formula	space group	theory	remark	lowest optical phonon at the zone centre (negative if imaginary) [cm⁻¹]	mean lattice thermal conductivity at 300 K [W/(m K)]	lattice thermal conductivity across the c axis at 300 K [W/(m K)]	lattice thermal conductivity along the c axis at 300 K [W/(m K)]	mean lattice thermal conductivity at 300 K with a single isotope of each element [W/(m K)]
InAl$_{2}$PBi$_{2}$	No. 156	r2SCAN meta-GGA	metallic, and in good metals electrons carry most of the heat; the lattice part leaves out scattering by electrons, so may be too high	26.44	3.077	3.677	1.877	3.077